Computed values

When Zr2Cr3Fe (C2/m, No. 12) is calculated with r²SCAN, the energy above the hull (EAH) is 124 meV atom⁻¹, the cohesive energy E_c is 4.34 eV/atom, the density of states at the Fermi level is 0.67 per eV per atom, the bare linear specific-heat coefficient γ_b is 9.48 mJ/(mol K²) and the mass per unit volume is 6.72 g cm⁻³.